In2Mg3Ge3 in Pnma | PBEsol | total spin moment: 0.00 μB per formula unit